Computed values

1. Bi5O2S5 in C2/m, #12: r2SCAN (remark: metallic, and in good metals electrons carry most of the heat) ratio of bulk modulus to shear modulus 2.57, longitudinal speed of sound 3.01 km s⁻¹, transverse sound velocity 1.53 km s⁻¹, average acoustic velocity 1.71 km s⁻¹, θD 179 K, κ_min 0.42 W/(m·K)
2. SnAg5Ba6 in Immm, #71: r2SCAN (remark: metallic, and in good metals electrons carry most of the heat) ratio of bulk modulus to shear modulus 1.99, longitudinal speed of sound 2.67 km s⁻¹, transverse sound velocity 1.47 km s⁻¹, average acoustic velocity 1.63 km s⁻¹, θD 149 K, κ_min 0.29 W/(m·K)
3. ordered ScAs0.5P0.5 in R-3m, #166: r2SCAN (remark: metallic, and in good metals electrons carry most of the heat) ratio of bulk modulus to shear modulus 1.50, longitudinal speed of sound 6.66 km s⁻¹, transverse sound velocity 3.96 km s⁻¹, average acoustic velocity 4.38 km s⁻¹, θD 484 K, κ_min 1.1 W/(m·K)
4. AlGeP in P3m1: r2SCAN ratio of bulk modulus to shear modulus 1.58, longitudinal speed of sound 6.73 km s⁻¹, transverse sound velocity 3.95 km s⁻¹, average acoustic velocity 4.38 km s⁻¹, θD 469 K, κ_min 1.1 W/(m·K)
5. Bi2Pd2O7 in Fd-3m: r2SCAN ratio of bulk modulus to shear modulus 2.38, longitudinal speed of sound 5.73 km s⁻¹, transverse sound velocity 2.98 km s⁻¹, average acoustic velocity 3.33 km s⁻¹, θD 425 K, κ_min 1.2 W/(m·K)
6. C13H16N2O3 in P-1: r2SCAN+rVV10 ratio of bulk modulus to shear modulus 3.01, longitudinal speed of sound 4.01 km s⁻¹, transverse sound velocity 1.93 km s⁻¹, average acoustic velocity 2.17 km s⁻¹, θD 317 K, κ_min 1.1 W/(m·K)
7. InAuAg2Ba in Imm2, #44: r2SCAN (remark: metallic, and in good metals electrons carry most of the heat) ratio of bulk modulus to shear modulus 3.80, longitudinal speed of sound 2.97 km s⁻¹, transverse sound velocity 1.31 km s⁻¹, average acoustic velocity 1.48 km s⁻¹, θD 150 K, κ_min 0.36 W/(m·K)
8. AlAg7F12 in P-1, #2: r2SCAN ratio of bulk modulus to shear modulus 3.75, longitudinal speed of sound 3.36 km s⁻¹, transverse sound velocity 1.49 km s⁻¹, average acoustic velocity 1.68 km s⁻¹, θD 210 K, κ_min 0.62 W/(m·K)
9. Ru2NbSc in Fm-3m, #225: r2SCAN (remark: metallic, and in good metals electrons carry most of the heat) ratio of bulk modulus to shear modulus 2.09, longitudinal speed of sound 6.20 km s⁻¹, transverse sound velocity 3.35 km s⁻¹, average acoustic velocity 3.74 km s⁻¹, θD 442 K, κ_min 1.1 W/(m·K)
10. Sc3Ni6Si2 in Im-3m: r2SCAN (remark: metallic, and in good metals electrons carry most of the heat) ratio of bulk modulus to shear modulus 1.73, longitudinal speed of sound 6.60 km s⁻¹, transverse sound velocity 3.77 km s⁻¹, average acoustic velocity 4.19 km s⁻¹, θD 523 K, κ_min 1.4 W/(m·K)
11. Ba2InAl in Imm2: r2SCAN (remark: metallic, and in good metals electrons carry most of the heat) ratio of bulk modulus to shear modulus 1.72, longitudinal speed of sound 3.18 km s⁻¹, transverse sound velocity 1.82 km s⁻¹, average acoustic velocity 2.02 km s⁻¹, θD 183 K, κ_min 0.35 W/(m·K)
12. Eu2O2(SO4) in C2/c: r2SCAN ratio of bulk modulus to shear modulus 2.50, longitudinal speed of sound 5.33 km s⁻¹, transverse sound velocity 2.72 km s⁻¹, average acoustic velocity 3.05 km s⁻¹, θD 392 K, κ_min 1.1 W/(m·K) [experimental value: Debye temperature 360 K (powder, calorimetric, common value for Y, La, Eu compounds, ±50 K)]
13. CsCl-type CoSc: r2SCAN (remark: metallic, and in good metals electrons carry most of the heat) ratio of bulk modulus to shear modulus 1.52, longitudinal speed of sound 5.83 km s⁻¹, transverse sound velocity 3.45 km s⁻¹, average acoustic velocity 3.82 km s⁻¹, θD 457 K, κ_min 1.1 W/(m·K) [experimental value: Debye temperature 446 K (CsCl type, calorimetric, extrapolated to 0 K)]
14. ZnNa2S2 in Ibam, #72: r2SCAN ratio of bulk modulus to shear modulus 2.25, longitudinal speed of sound 4.51 km s⁻¹, transverse sound velocity 2.38 km s⁻¹, average acoustic velocity 2.66 km s⁻¹, θD 288 K, κ_min 0.68 W/(m·K)
15. BaCsAsS4 in Pnma, #62: r2SCAN+rVV10 ratio of bulk modulus to shear modulus 2.18, longitudinal speed of sound 3.22 km s⁻¹, transverse sound velocity 1.72 km s⁻¹, average acoustic velocity 1.92 km s⁻¹, θD 185 K, κ_min 0.39 W/(m·K)
16. GaPd5Sc2 in Pbam, #55: r2SCAN (remark: metallic, and in good metals electrons carry most of the heat) ratio of bulk modulus to shear modulus 4.84, longitudinal speed of sound 4.59 km s⁻¹, transverse sound velocity 1.85 km s⁻¹, average acoustic velocity 2.09 km s⁻¹, θD 248 K, κ_min 0.73 W/(m·K)
17. KSrAs in Pnma: r2SCAN+rVV10 ratio of bulk modulus to shear modulus 1.96, longitudinal speed of sound 3.63 km s⁻¹, transverse sound velocity 2.00 km s⁻¹, average acoustic velocity 2.23 km s⁻¹, θD 206 K, κ_min 0.41 W/(m·K)
18. ordered Hf0.5Zr0.5TiP in I4mm, #107: r2SCAN (remark: metallic, and in good metals electrons carry most of the heat) ratio of bulk modulus to shear modulus 1.73, longitudinal speed of sound 6.29 km s⁻¹, transverse sound velocity 3.59 km s⁻¹, average acoustic velocity 3.99 km s⁻¹, θD 469 K, κ_min 1.2 W/(m·K)
19. K3PO4 in Pnma, #62: r2SCAN ratio of bulk modulus to shear modulus 2.01, longitudinal speed of sound 5.19 km s⁻¹, transverse sound velocity 2.84 km s⁻¹, average acoustic velocity 3.16 km s⁻¹, θD 368 K, κ_min 0.92 W/(m·K)
20. AlAgLa in Imm2, #44: r2SCAN (remark: metallic, and in good metals electrons carry most of the heat) ratio of bulk modulus to shear modulus 2.31, longitudinal speed of sound 3.97 km s⁻¹, transverse sound velocity 2.08 km s⁻¹, average acoustic velocity 2.33 km s⁻¹, θD 240 K, κ_min 0.54 W/(m·K)
21. SnAu6Ca2 in P-3m1, #164: r2SCAN (remark: metallic, and in good metals electrons carry most of the heat) ratio of bulk modulus to shear modulus 5.52, longitudinal speed of sound 3.04 km s⁻¹, transverse sound velocity 1.16 km s⁻¹, average acoustic velocity 1.32 km s⁻¹, θD 141 K, κ_min 0.38 W/(m·K)
22. Au4IrSc5 in P4/mmm, #123: r2SCAN (remark: metallic, and in good metals electrons carry most of the heat) ratio of bulk modulus to shear modulus 3.29, longitudinal speed of sound 4.08 km s⁻¹, transverse sound velocity 1.90 km s⁻¹, average acoustic velocity 2.14 km s⁻¹, θD 239 K, κ_min 0.62 W/(m·K)
23. L10 RhV: r2SCAN (remark: metallic, and in good metals electrons carry most of the heat) ratio of bulk modulus to shear modulus 2.57, longitudinal speed of sound 6.36 km s⁻¹, transverse sound velocity 3.22 km s⁻¹, average acoustic velocity 3.61 km s⁻¹, θD 453 K, κ_min 1.3 W/(m·K)
24. Ba3InTe2O9 in P-3m1: r2SCAN (remark: metallic, and in good metals electrons carry most of the heat) ratio of bulk modulus to shear modulus 1.93, longitudinal speed of sound 5.82 km s⁻¹, transverse sound velocity 3.22 km s⁻¹, average acoustic velocity 3.59 km s⁻¹, θD 431 K, κ_min 1.1 W/(m·K)
25. ZnPtZrMg in F-43m, #216: r2SCAN (remark: metallic, and in good metals electrons carry most of the heat) ratio of bulk modulus to shear modulus 2.80, longitudinal speed of sound 4.56 km s⁻¹, transverse sound velocity 2.24 km s⁻¹, average acoustic velocity 2.52 km s⁻¹, θD 291 K, κ_min 0.76 W/(m·K)
26. W3Ta in Cm, #8: r2SCAN (remark: metallic, and in good metals electrons carry most of the heat) ratio of bulk modulus to shear modulus 2.24, longitudinal speed of sound 4.98 km s⁻¹, transverse sound velocity 2.64 km s⁻¹, average acoustic velocity 2.95 km s⁻¹, θD 346 K, κ_min 0.89 W/(m·K)
27. AuCuHf in I4mm, #107: r2SCAN (remark: metallic, and in good metals electrons carry most of the heat) ratio of bulk modulus to shear modulus 3.71, longitudinal speed of sound 3.86 km s⁻¹, transverse sound velocity 1.72 km s⁻¹, average acoustic velocity 1.94 km s⁻¹, θD 226 K, κ_min 0.62 W/(m·K)
28. GaZnAg6Ba2 in R-3m, #166: r2SCAN (remark: metallic, and in good metals electrons carry most of the heat) ratio of bulk modulus to shear modulus 3.36, longitudinal speed of sound 3.25 km s⁻¹, transverse sound velocity 1.50 km s⁻¹, average acoustic velocity 1.69 km s⁻¹, θD 172 K, κ_min 0.41 W/(m·K)
29. Nb4MnS8 in P6_3/mmc, #194: r2SCAN (remark: metallic, and in good metals electrons carry most of the heat) ratio of bulk modulus to shear modulus 1.38, longitudinal speed of sound 5.31 km s⁻¹, transverse sound velocity 3.22 km s⁻¹, average acoustic velocity 3.56 km s⁻¹, θD 399 K, κ_min 0.93 W/(m·K)
30. Nb5PbSe8 in C2/m, #12: r2SCAN (remark: metallic, and in good metals electrons carry most of the heat) ratio of bulk modulus to shear modulus 2.07, longitudinal speed of sound 4.03 km s⁻¹, transverse sound velocity 2.19 km s⁻¹, average acoustic velocity 2.44 km s⁻¹, θD 263 K, κ_min 0.61 W/(m·K)
31. RhBaSi in P4/nmm, #129: r2SCAN+rVV10 (remark: metallic, and in good metals electrons carry most of the heat) ratio of bulk modulus to shear modulus 1.61, longitudinal speed of sound 3.47 km s⁻¹, transverse sound velocity 2.03 km s⁻¹, average acoustic velocity 2.25 km s⁻¹, θD 222 K, κ_min 0.46 W/(m·K)
32. Ba2LaCr2TaO8 in P4/mmm: r2SCAN+U ratio of bulk modulus to shear modulus 1.48, longitudinal speed of sound 6.05 km s⁻¹, transverse sound velocity 3.61 km s⁻¹, average acoustic velocity 3.99 km s⁻¹, θD 497 K, κ_min 1.3 W/(m·K)